Calculations on Co₂PdSe₄ (space group Fd-3m, no. 227) with r2SCAN meta-GGA yield an optical dielectric constant (real part, 633 nm) of 5.6 and an imaginary part of the dielectric function at 633 nm of 18.
With r2SCAN meta-GGA, we obtain for HfTa₅Ru₆ (space group Cmmm, no. 65) an optical dielectric constant (real part, 633 nm) of 8.7 and an imaginary part of the dielectric function at 633 nm of 21.
Calculations on Sr₂Ag₂Ga (space group C2/m, no. 12) with r2SCAN meta-GGA yield an optical dielectric constant (real part, 633 nm) of -6.3 and an imaginary part of the dielectric function at 633 nm of 13.
Calculations on Ta2Nb5Pt (space group I4/mmm) with r2SCAN meta-GGA yield an optical dielectric constant (real part, 633 nm) of -11 and an imaginary part of the dielectric function at 633 nm of 29.
Calculations on BiPt₂Se₃ (space group P-3m1, no. 164) with r2SCAN+rVV10 yield an optical dielectric constant (real part, 633 nm) of -1.1 and an imaginary part of the dielectric function at 633 nm of 17.
Calculations on Zr₂NiPd₃Al₂ (space group P3m1, no. 156) with r2SCAN meta-GGA yield an optical dielectric constant (real part, 633 nm) of 9.5 and an imaginary part of the dielectric function at 633 nm of 12.
With r2SCAN meta-GGA, we obtain for TiFe2Pt3 (space group Pmmm) an optical dielectric constant (real part, 633 nm) of 4.0 and an imaginary part of the dielectric function at 633 nm of 33.
With r2SCAN meta-GGA, we obtain for Ti₃BiN (space group Cmcm, no. 63) an optical dielectric constant (real part, 633 nm) of 1.2 and an imaginary part of the dielectric function at 633 nm of 16.
With r2SCAN meta-GGA, we obtain for Ba₂Mo₃As₃ (space group P-6m2, no. 187) an optical dielectric constant (real part, 633 nm) of 15 and an imaginary part of the dielectric function at 633 nm of 13.
With r2SCAN meta-GGA, we obtain for SrRhSn₃ (space group I4mm, no. 107) an optical dielectric constant (real part, 633 nm) of -0.01 and an imaginary part of the dielectric function at 633 nm of 15.
With r2SCAN meta-GGA, we obtain for ScRh3P2 (space group C2/m) an optical dielectric constant (real part, 633 nm) of 6.6 and an imaginary part of the dielectric function at 633 nm of 23.
Calculations on HfRu₂Al₁₀ (space group Cmcm, no. 63) with r2SCAN meta-GGA yield an optical dielectric constant (real part, 633 nm) of 6.3 and an imaginary part of the dielectric function at 633 nm of 26.
With r2SCAN meta-GGA, we obtain for Sr2Ir4Sn3Bi (space group P-4m2) an optical dielectric constant (real part, 633 nm) of -6.2 and an imaginary part of the dielectric function at 633 nm of 13.
With r2SCAN+rVV10, we obtain for Ba2PdSn (space group R3m) an optical dielectric constant (real part, 633 nm) of -3.6 and an imaginary part of the dielectric function at 633 nm of 7.6.
Calculations on NbFeNiRh (space group Pmmm) with r2SCAN meta-GGA yield an optical dielectric constant (real part, 633 nm) of 8.5 and an imaginary part of the dielectric function at 633 nm of 50.